First-principles data

According to r2SCAN meta-GGA, SrBiCuS3 in P4/nmm has a magnetic moment of 0.00 μB/formula unit.
At the DFT-LDA level, WCo2 in #164 (remark: doubtful) shows a total spin moment of 0.32 μB per formula unit.
At the r2SCAN meta-GGA level, FeNp2N3 in #71 shows a net magnetic moment of 4.4 μB/formula unit.
At the r2SCAN meta-GGA level, ScWB4 in #71 shows a magnetic moment of 0.00 μB per formula unit.